DFT results

DFT-PBEsol predicts that Al2Ga3P4As (space group R3m) has a cell volume (hexagonal axes) of 621.6 Å³ and a number of formula units Z of 3.
DFT-PBEsol predicts that orthorhombic PtAu3 (space group Pmmm) has a cell volume (Z = 1) of 65.85 Å³.
r2SCAN+rVV10 predicts that Na5MgSnSb (space group P-6m2) has a cell volume of 223.0 Å³ and a number of formula units Z of 1.
DFT-r2SCAN predicts that chalcopyrite MgSiP2 (space group I-42d) has a cell volume (16 atoms) of 333.8 Å³.
PET-OMat-S (machine-learned potential) gives tetragonal Cd2ZnSeTe2 (space group I-4m2) a cell volume of 382.3 Å³, a number of atoms in the cell of 12 and a volume per atom of 31.86 Å³.
DFT-HSE06 gives orthorhombic Bi2WO6 (space group Aea2) a cell volume of 508.3 Å³ and a number of formula units Z of 4.
PET-OMat-S (machine-learned potential) gives orthorhombic TiVSn2O8 (space group Immm) a cell volume (Z = 2) of 277.4 Å³.
DFT (LDA) gives cubic In2CdS4 (space group Fd-3m) a cell volume (56 atoms) of 1257 Å³ and a volume per atom of 22.44 Å³.
DFT-r2SCAN gives tetragonal Li2SrSiO4 (space group I-42m) a cell volume of 178.3 Å³ and a number of atoms in the cell of 16.
PET-MAD-S 1.6 (machine-learned potential) gives orthorhombic CaAg (space group Cmcm) a cell volume (Z = 4) of 214.3 Å³.
DFT-PBEsol gives NbNiSi2 (space group Pmm2) a cell volume of 217.3 Å³ and a number of atoms in the cell of 16.
r2SCAN+rVV10 gives orthorhombic Ba2BiMgSe5 (space group Cmc21) a cell volume of 1067 Å³ and a number of formula units Z of 4.
PET-OMat-S (machine-learned potential) gives monoclinic CoRhAs2 (space group P21/m) a cell volume (Z = 2) of 117.8 Å³ and a volume per atom of 14.73 Å³.
HSE03 predicts that tetragonal La4Ga2O (space group I4/mmm) has a cell volume of 391.0 Å³ and a number of atoms in the cell of 14.
PET-OMAD-S (machine-learned potential) gives cubic HfPtSi (space group F-43m) a cell volume (Z = 4) of 220.4 Å³ and a volume per atom of 18.37 Å³.
r2SCAN+D4 predicts that tetragonal Ti2NTe2 (space group I4/mmm) has a cell volume of 223.4 Å³, a number of atoms in the cell of 10 and a volume per atom of 22.34 Å³.